Computed values

Crystal  Symmetry  Functional  Result
GaAl2P3  No. 119  PBEsol  volume of the unit cell (Z = 2) 244.2 Å³; volume per atom 20.35 Å³
MgGeN2  No. 14  PBE  conventional cell volume (Z = 4) 204.6 Å³
MgCd3O4  No. 215  r2SCAN  cell volume 120.4 Å³; number of atoms in the cell 8; volume per atom 15.05 Å³
Sc2Nb2BiAs  Cmcm  r2SCAN  cell volume (24 atoms) 490.0 Å³
FeCo4Ni3  No. 160  r2SCAN  unit-cell volume (hexagonal axes) 259.1 Å³; number of atoms in the cell 24
Co2Pd3Si10  I4/mmm  r2SCAN  unit cell volume (30 atoms) 431.0 Å³
NaNb2O4  No. 58  r2SCAN+rVV10  cell volume V (Z = 2) 175.0 Å³; volume per atom 12.50 Å³
Y2MgNiO6  No. 11  r2SCAN+U  unit cell volume 214.8 Å³; number of formula units Z 2